DFT results

When SrBi2Ta2O9 (Cmc21) is measured, the band gap is 3.94 eV (photoconductivity).
Task: estimate the HSE result for Aurivillius-phase SrBi2Ta2O9 (space group No. 36).
Answer: calculated minimum direct band gap 3.76 eV

Q: What does r²SCAN+rVV10 give for Ba3Bi4Te6F6 (space group No. 166)?
A: The mass per unit volume is 6.56 g cm⁻³, the energy relative to competing phases is 38 meV atom⁻¹ and the cohesive energy (E_coh) is 4.06 eV/atom.

Task: estimate the r²SCAN+rVV10 result for Ca2VN3 (space group No. 15).
Answer: calculated Kane parameter Ep for the transition across the lowest direct bandgap 0.74 eV

Q: What does r²SCAN give for Na2Ni3S4 (space group No. 69)?
A: The mass per unit volume is 3.58 g cm⁻³ and the cohesive energy (E_coh) is 3.85 eV/atom.

Task: estimate the HSE06+D3 result for Tl2HgGeS4 (space group No. 121).
Answer: calculated VBM–CBM gap 1.45 eV

Q: What does vdW-DF-cx give for Sb2OSe2 (space group No. 11)?
A: The net spin moment is 0.00 Bohr magnetons per atom.

Q: What does GGA-PBEsol give for CsRbCl2 (space group No. 123)?
A: The incompressibility is 16 GPa.

Q: What does r²SCAN+rVV10 give for AuPS4 (space group No. 2)?
A: The net spin moment is 0.00 Bohr magnetons per atom.

Q: What does r²SCAN give for BaHo2NiO5 (space group Immm)?
A: The ΔEf is -3.09 eV/atom.

Task: estimate the PET-OMAD-S (machine-learned potential) result for hexagonal CdSe (under an applied pressure of 1 GPa) (remark: without LO-TO splitting).
Answer: top zone-centre optical mode 190 cm^-1

Q: What does GGA-PBEsol give for InGa2N3 (space group No. 156)?
A: The volume per atom is 12.7 Å³ per atom.

Experiment gives K3Sb (Fm-3m) a band gap of 1.4 eV (cubic, p-type photocathode).
Q: What does PBEsol+D3(BJ) give for cubic K3Sb?
A: The calculated lowest direct bandgap is 0.741 eV.